Calculated properties

[rVV10] SnSb2S2Te2 in R3m, +2.4% uniaxial strain along [1-100], other dimensions held: softest optical mode frequency at q = 0 (negative if unstable) = 24.81 cm-1
[r²SCAN] post-perovskite MgGeO3, +0.5% biaxial strain in the (100) plane: softest optical mode frequency at q = 0 (negative if unstable) = 121.6 cm-1, ⟨ε∞⟩ = 3.655, mean long-wavelength refractive index = 1.912 [experiment: unstrained MgGeO3 (phase not stated): refractive index = 1.741 (at 589 nm, least principal value)]
[HSE06+D3] BiNO2F6 in Cmmm, at 6 GPa: softest optical mode frequency at q = 0 (negative if unstable) = -59.58 cm-1
[DFT-LDA] TeS2 in R-3m: softest optical mode frequency at q = 0 (negative if unstable) = 108.8 cm-1
[PET-MAD-S 1.6 (machine-learned potential)] Cu2PtIn in I4/mmm: softest optical mode frequency at q = 0 (negative if unstable) = 80.95 cm-1
[r²SCAN] MgCdSSe in P63mc: softest optical mode frequency at q = 0 (negative if unstable) = 30.64 cm-1
[EAM (force field)] PtNiCu2 in P4/mmm: softest optical mode frequency at q = 0 (negative if unstable) = 144.9 cm-1
[rVV10] HRhSe2 in Pmn21: softest optical mode frequency at q = 0 (negative if unstable) = 49.06 cm-1
[GGA-PBEsol] Sr2AlBiO6 in I4/m: softest optical mode frequency at q = 0 (negative if unstable) = -49.83 cm-1
[GGA-PBEsol] AgAl4 in R-3m: softest optical mode frequency at q = 0 (negative if unstable) = 75.13 cm-1
[r²SCAN] BaMg2O3 in Immm, at 8 GPa: softest optical mode frequency at q = 0 (negative if unstable) = 131.4 cm-1, average lattice thermal conductivity at 300 K = 15.04 W/mK, Tr(κL)/3 at 300 K with zero isotopic mass variance = 15.40 W/mK
[GGA-PBEsol] PdAuZn in Cm: softest optical mode frequency at q = 0 (negative if unstable) = 70.75 cm-1